First-principles data

We ran PBEsol on tetragonal Nb₂Si (I4/mcm) and found that its weighted surface energy γ̄ (Wulff shape) is 2.661 J m-2, its flatness of the crystal's equilibrium form is 1.1, its elongation of the Wulff shape is 1, its equilibrium morphology sphericity is 0.97 and its energy of formation of a 5 nm nanocrystal is -0.299 eV atom⁻¹.
We ran r²SCAN+rVV10 on orthorhombic La₃AuN (Cmcm) and found that its lanthanum 5d density of states at the Fermi energy per eV per lanthanum atom is 0.88, its lanthanum 4f density of states at the Fermi energy per eV per lanthanum atom is 0.10, its gold 5d density of states at the Fermi energy per eV per gold atom is 0.059 and its nitrogen 2p density of states at the Fermi energy per eV per nitrogen atom is 0.12.
When orthorhombic NiCoGeO₄ (Imma) (absolute temperature 600 K) is calculated with r²SCAN+U, the cubic anharmonicity of the forces at classical thermal amplitudes as a percentage of the harmonic term is 23, the 100 × τ_4ph⁻¹/τ_total⁻¹ for heat-carrying modes is 8 and the coherences' conductivity κC as a percentage of total lattice thermal conductivity is 6.
We ran PBEsol on MoNi3 (Pmmn) and found that its mass density is 9.88 g/cm^3, its decomposition energy ΔEd (compound minus competing phases) is -16 meV atom⁻¹ and its Fermi-level density of states is 0.80 per eV per atom.
We ran r²SCAN+rVV10 on CsLa2CuSe3S (Cmcm) and found that its mh* along a is 1.6 mₑ, its c-axis hole effective mass is 6.8 mₑ and its mh* (∥ b) is 22 mₑ.
We ran G0W0 from r²SCAN on tetragonal FeTiTaO₆ (P4₂nm) (start: r²SCAN) and found that its G0W0 quasiparticle band gap (r2SCAN starting point) is 3.14 eV, its spin-conserving Eg^dir (G0W0/r²SCAN) is 3.16 eV, its spin splitting of the conduction band edge (r2SCAN+G0W0) is 0.00 eV and its valence band edge spin splitting (G0W0 on r2SCAN) is 0.00 eV.
When trigonal PbBAsO₅ (P3₁) is calculated with r2SCAN, the r2SCAN-BTE κl ∥ a at 300 K is 0.70 W/m·K, the lattice contribution to the thermal conductivity along b at 300 K (Boltzmann transport, r2SCAN meta-GGA) is 0.70 W/m·K, the κph ∥ c (300 K, BTE, r2SCAN) is 2.20 W/m·K, the phonon mean-free-path at a normalised accumulated thermal conductivity of 0.5 at 300 K (Peierls–Boltzmann equation, r²SCAN) is 2.3 nm, the isotopically pure average lattice thermal conductivity at 300 K (r2SCAN, BTE) is 1.22 W/m·K and the 4ph scattering rate Γ_4ph normalised by the total rate for heat-carrying modes at 300 K (BTE with r2SCAN force constants) is 20.1 %.
We ran r2SCAN on the (10-11) surface of La2Pd3AuSn2 (P3m1) (ending in half a plane of Sn over La) and found that its E_vac − EF is 3.15 eV.